Calculations on RbBrCl2 (space group R-3m) with r²SCAN+rVV10 yield a hole mass (in the ab plane) of 3.1 m_e and a hole mass (along c) of 1.3 m_e.

With DFT (r2SCAN), we obtain for YBi2O4Cl (space group P4/mmm) an electronic permittivity of 5.06, an ionic permittivity of 19.1, a refractive index of 2.25, a birefringence of 0.148, a reflectance below the gap of 0.148 and an electronic polarisability of 18.4 Å³ per formula unit.

With r²SCAN+rVV10, we obtain for LaY2As2 (space group P4/mbm) a field gradient Vzz (La) of 17.0 ×10²¹ V/m², a field gradient's asymmetry (La) of 0.00, a quadrupole coupling size (La) of 84.7 MHz, a highest NQR line (La) of 18.2 MHz and a field gradient Vzz (As) of -3.97 ×10²¹ V/m².

Calculations on a (001)-oriented slab of Zr3Sn (thickness ≈ 10 Å, Al substituted for the outermost Sn) with MGGAC yield a density of states within about 0.2 eV of the Fermi level of 1.064 states/eV per atom.

With SevenNet-0 (machine-learned potential), we obtain for CuNi4AlP (space group P4/mmm) a bulk modulus of 172 GPa.

With hybrid DFT (HSE06), we obtain for Na3HF2 (space group P-3m1) (remark: doubtful: it includes the strain energy of another functional's geometry) a formation energy of -1.95 eV per atom.

Calculations on MnIr3O8 (space group R-3m) (+1% uniaxial strain along [11-20]) with rev-vdW-DF2+SOC yield a density of states within about 0.4 eV of the Fermi level of 0.584 states/eV per atom, a largest spin moment on one atom of 2.829 μB and a largest orbital moment on one atom, in size of 0.050 μB.

Calculations on CrCo (space group Pnma) with DFT (r2SCAN) yield a density of 8.738 g/cm³, a mean distance to the nearest neighbour of 2.413 Å, a lattice constant a of 4.295 Å, a lattice constant b of 3.956 Å, a lattice constant c of 4.963 Å and a shortest distance from Co to another atom of 2.413 Å.

Calculations on BaGa12O19 (space group P63mc) with DFT (r2SCAN) yield a refractive indices for light polarised (across c) of 1.991 and a refractive indices for light polarised (along c) of 1.969.

With DFT (r2SCAN), we obtain for SrCu2Zn2 (space group C2/c) an interband ε2 (0.5 eV) of 105, an interband ε2 (0.75 eV) of 62, an interband ε2 (1 eV) of 42, an interband ε2 (1.25 eV) of 26, an interband ε2 (1.5 eV) of 20 and an interband ε2 (2 eV) of 11.

With DFT (r2SCAN), we obtain for the (111) surface of FeRh2S4 (space group Fd-3m) (ending in Fe over 3 S, from the bulk band edges) a surface ionization energy of 6.11 eV.

With hybrid DFT (HSE06), we obtain for AgGaI4 (space group I-4) a calculated band gap of 3.32 eV.

Calculations on Li3Mg2US6 (space group C2/m) with DFT (r2SCAN) yield a calculated least direct gap of 1.54 eV and a calculated band gap with spin-orbit coupling of 1.31 eV.

With r²SCAN with spin–orbit coupling, we obtain for Mn3RhPd12 (space group P4/mmm) a magnetic anisotropy constant of 0.31 MJ/m³, a magnetic anisotropy energy of 0.12 meV per magnetic atom and a spin magnetisation of 0.86 T.

Calculations on Eu4PdPt3 (space group Pmm2) with DFT (r2SCAN) yield a magnetisation of 1.65 T and a spin polarisation at Fermi level of 88 %.

Calculations on NaCeCuCl6 (space group C2/c) with r²SCAN+rVV10 yield a spin polarisation at Fermi level of 100 %.

Calculations on the Sr0.5Pb0.5SnO3/BaZr0.5Sn0.5O3 heterojunction, (001) orientation, at the in-plane lattice constant of Sr0.5Pb0.5SnO3 with a dielectric-dependent hybrid with spin–orbit coupling yield a hole barrier from the first layer into the second of 0.968 eV, a calculated first layer's gap of 3.290 eV and a calculated second layer's gap of 6.825 eV.

With DFT (r2SCAN), we obtain for BaAuIn6 (space group P4/mmm) a field gradient Vzz (Ba) of 3.06 ×10²¹ V/m², a field gradient's asymmetry (Ba) of 0.00, a quadrupole coupling size (Ba) of 17.4 MHz and a highest NQR line (Ba) of 8.72 MHz.

Calculations on Ce2H2IBr3 (space group P3m1) with r²SCAN+rVV10 yield a mean Bader basin volume (Ce) of 19.6 Å³, a mean Bader basin volume (H) of 8.3 Å³, a mean Bader basin volume (I) of 42.4 Å³ and a mean Bader basin volume (Br) of 35.7 Å³.

With mBJ, we obtain for Al6AsP5 (space group Cm) a calculated widest gap near the Fermi level of 2.334 eV and a calculated gap between filled and empty levels of 2.334 eV.

With DFT (r2SCAN), we obtain for Sc3Pt5 (space group Cmmm) an elastic constant (C11) of 222 GPa, an elastic constant (C12) of 163 GPa, an elastic constant (C13) of 167 GPa, an elastic constant (C22) of 245 GPa, an elastic constant (C23) of 112 GPa and an elastic constant (C33) of 211 GPa.

With r²SCAN+rVV10, we obtain for C7H14NNaO9P2 (space group P-1) an elastic constant (C44) of 11.3 GPa, an elastic constant (C55) of 9.8 GPa, an elastic constant (C66) of 15.4 GPa, an elastic constant (C14) of 3.4 GPa, an elastic constant (C15) of 0.9 GPa and an elastic constant (C16) of 0.0 GPa.

Calculations on mobile electrons in SrIr2P2 (space group P3221) with r²SCAN with spin–orbit coupling (remark: The undoped crystal's own electrons and holes change the coefficient by 10 μV/K or more up to 10¹⁸ per cm³ at 300 K, up to 10²⁰ at 600 K and up to 10²⁰ at 900 K, and the second set's often at heavier doping and lower temperature too. Those values hang on the gap, and on giving electrons and holes the same relaxation time. r2SCAN usually makes a gap too narrow. HSE06 gives these bands a gap of 0.51 eV) yield a Seebeck coefficient at 300 K (doping 1e+18 per cm³) of -473 μV/K, a Seebeck coefficient at 300 K (doping 1e+19 per cm³) of -385 μV/K, a Seebeck coefficient at 300 K (doping 1e+20 per cm³) of -204 μV/K and a Seebeck coefficient at 300 K (doping 1e+21 per cm³) of -81 μV/K.

With hybrid DFT (HSE06), we obtain for AgCu2BiSe4 (space group I-42m) a lowest optical phonon at the zone centre (negative if imaginary) of 33.78 cm⁻¹.

With r²SCAN with HSE06 band edges, we obtain for a carbon substitutional on oxygen (CO) in LiScO2 (space group I41/amd) (Δμ at the growth limit of lowest defect ΔHf) a formation energy with Fermi level at valence band top (charge +4) of -6.90 eV, a formation energy with Fermi level at valence band top (charge +3) of -4.12 eV, a formation energy with Fermi level at valence band top (charge +1) of 1.13 eV, a formation energy with Fermi level at valence band top (charge 0) of 3.83 eV, a formation energy with Fermi level at valence band top (charge -1) of 7.03 eV and a formation energy with Fermi level at valence band top (charge -2) of 10.80 eV.

Calculations on Sc5Ag4Zn (space group P4/mmm) with hybrid DFT (HSE06) yield a calculated band gap of 0.00 eV.

With r²SCAN+rVV10, we obtain for MgIrCl6 (space group C2) a mean Bader basin volume (Mg) of 5.4 Å³, a mean Bader basin volume (Ir) of 14.0 Å³ and a mean Bader basin volume (Cl) of 27.2 Å³.

With DFT (r2SCAN), we obtain for FeCo3 (space group P2/m) a magnetic moment of 2.15 μB per atom.

Calculations on YScO2Te (space group P21/m) with DFT (r2SCAN) yield a percent change of axes for 1 percent of volume (a) of 0.46, a percent change of axes for 1 percent of volume (b) of 0.33 and a percent change of axes for 1 percent of volume (c) of 0.28.

With DFT (r2SCAN), we obtain for Ag3Ni2F7 (space group I4/mmm) (at 16 GPa) a magnetic moment of 0.33 μB per atom.

Calculations on La2Ag3Ga (space group Pmm2) with DFT (r2SCAN) yield a colour CIELAB (L*) of 81, a colour CIELAB (a*) of -2, a colour CIELAB (b*) of 10 and a colour CIELAB (C*) of 11.

Calculations on PbZnSn2Sb4 (space group I-4) (pressurized to 4.5 GPa) with DFT (PBEsol) yield a volume of 32.1 Å³ per atom.